Crystal, Space group, Method, Result
orthorhombic In3AlTi6Hf6, "Fmm2, no. 42", r2SCAN, volume of the unit cell (64 atoms) 1257 Å³
hexagonal CuCaP, "P63/mmc, no. 194", r²SCAN+rVV10, unit cell volume 108.5 Å³; number of formula units Z 2; volume per atom 18.09 Å³
D023 Al3Zr, "I4/mmm, no. 139", r2SCAN, cell volume (16 atoms) 275.2 Å³; volume per atom 17.20 Å³
orthorhombic Zr3CuN, "Pmmm, no. 47", r²SCAN+rVV10, volume of the unit cell (Z = 1) 85.19 Å³
tetragonal Al4Cu, "I4/m, no. 87", MACE-MPA-0 (machine-learned potential), cell volume V 153.8 Å³; number of formula units Z 2
spinel MgIn2O4, Fd-3m, r²SCAN+U, unit cell volume (56 atoms) 715.1 Å³; volume per atom 12.77 Å³
In2TeS, R-3m, PBE, cell volume V (hexagonal axes) 323.1 Å³; number of formula units Z 3
WC-type ZrSe, -, HSE06, unit cell volume 39.47 Å³; number of atoms in the cell 2; volume per atom 19.74 Å³
tetragonal Au2Sc, "I4/mmm, no. 139", r2SCAN, volume of the conventional unit cell 109.9 Å³; number of formula units Z 2
tetragonal CdBeGe2As4, "I-4, no. 82", PBEsol, conventional cell volume (16 atoms) 354.6 Å³
Sr3CdF8, Pm-3m, PET-MAD-S 1.6 (machine-learned potential), unit cell volume 184.3 Å³; number of formula units Z 1
tetragonal Pb3MgO4, "P4mm, no. 99", rev-vdW-DF2, unit cell volume (Z = 1) 149.7 Å³
Ca2La2MgTi3O12, P21/c, r2SCAN, conventional cell volume (Z = 2) 467.2 Å³; volume per atom 11.68 Å³
tetragonal CdMgLi2Sb2, "P-4m2, no. 115", revTPSS, volume of the conventional unit cell 145.8 Å³; number of formula units Z 1
monoclinic VLiSi2O6, "C2/c, no. 15", r²SCAN+U, volume of the unit cell (40 atoms) 415.6 Å³
tetragonal SnSrBa2O, "P4/mmm, no. 123", PBEsol, volume of the conventional unit cell 149.0 Å³; number of atoms in the cell 5; volume per atom 29.80 Å³